With MACE-MPA-0+D3(BJ) (machine-learned potential), we obtain for Ge2S3H2 (space group R-3) a volume of the unit cell (hexagonal axes, 84 atoms) of 1654 Å³ and a volume per atom of 19.69 Å³.
Calculations on berndtite (tin disulfide) (space group P$\bar{3}$m1, no. 164) with PET-OMAD-S+D3(BJ) (machine-learned potential) yield a volume of the conventional unit cell of 63.02 Å³, a number of atoms in the cell of 3 and a volume per atom of 21.01 Å³.
Calculations on HfZrSi$_2$S$_2$ (space group P4mm, no. 99) with PBEsol yield a unit cell volume of 98.46 Å³, a number of atoms in the cell of 6 and a volume per atom of 16.41 Å³.
Calculations on Sc$_5$Sb$_2$P$_2$Se (space group C2/m, no. 12) with r2SCAN yield a cell volume (Z = 2) of 436.6 Å³.
With r²SCAN+rVV10, we obtain for Nb$_2$NiSeS$_4$ (space group Cmcm, no. 63) a unit cell volume of 642.9 Å³, a number of formula units Z of 4 and a volume per atom of 20.09 Å³.
With LAK, we obtain for SnGe (space group I$\bar{4}$m2, no. 119) a unit cell volume (4 atoms) of 98.78 Å³ and a volume per atom of 24.70 Å³.
With PET-OMat-S (machine-learned potential), we obtain for TiPt2CuAl2 (space group P2/m) a cell volume V (12 atoms) of 183.9 Å³.
With r2SCAN, we obtain for HfMnSn2 (space group Cmmm) a unit-cell volume of 349.3 Å³ and a number of formula units Z of 4.
Calculations on CuAg$_2$Sn (space group Fm$\bar{3}$m, no. 225) with PBEsol yield a cell volume V (16 atoms) of 272.1 Å³.
With PBEsol, we obtain for InGa$_2$P$_3$ (space group C2/m, no. 12) a unit-cell volume (Z = 4) of 523.8 Å³ and a volume per atom of 21.82 Å³.
Calculations on VTaO$_4$ (space group Cmc2$_1$, no. 36) with MACE-MPA-0 (machine-learned potential) yield a cell volume of 299.0 Å³ and a number of formula units Z of 4.
Calculations on Cr$_2$NF (space group R$\bar{3}$m, no. 166) with PBEsol (remark: doubtful) yield a volume of the unit cell (hexagonal axes, 12 atoms) of 122.3 Å³.
With HSE06, we obtain for Ca$_2$MgO$_3$ (space group Immm, no. 71) a unit cell volume of 148.2 Å³ and a number of atoms in the cell of 12.
With rev-vdW-DF2, we obtain for alpha-tin monosulfide a unit-cell volume (8 atoms) of 196.4 Å³.
With HISS+SOC, we obtain for Ta$_4$IrCu$_3$ (space group Pmmm, no. 47) a unit cell volume of 120.5 Å³ and a number of atoms in the cell of 8.
With MACE-MPA-0 (machine-learned potential), we obtain for HfGa2-type TiAl$_2$ a cell volume of 378.3 Å³ and a number of atoms in the cell of 24.
Calculations on chalcopyrite copper gallium sulfide (space group I$\bar{4}$2d, no. 122) with HSE06 yield a unit cell volume of 302.6 Å³ and a number of formula units Z of 4.
Calculations on CuCdGaS$_3$ (space group Cm, no. 8) with r²SCAN+rVV10 yield a volume of the unit cell (12 atoms) of 244.8 Å³ and a volume per atom of 20.40 Å³.
Calculations on NbTa (space group P4/mmm, no. 123) with PET-OMat-S (machine-learned potential) yield a unit cell volume (2 atoms) of 37.28 Å³.
Calculations on HfZr2Ti2N5 (space group Immm) with PET-OMat-S (machine-learned potential) yield a conventional cell volume (20 atoms) of 222.6 Å³.
Calculations on NaAuF$_2$ (space group P6$_3$/mmc, no. 194) with PBEsol yield a unit-cell volume of 102.9 Å³ and a number of atoms in the cell of 8.
With r2SCAN, we obtain for Lu$_5$Ni$_2$In$_4$ (space group Pbam, no. 55) a cell volume (Z = 2) of 479.2 Å³.
With PET-MAD-S 1.6 (machine-learned potential), we obtain for K2WCl6 (space group Fm-3m) a unit cell volume (Z = 4) of 922.4 Å³ and a volume per atom of 25.62 Å³.
With PET-OMat-S (machine-learned potential), we obtain for FeCo$_6$Ni$_5$ (space group Immm, no. 71) a conventional cell volume (24 atoms) of 261.8 Å³.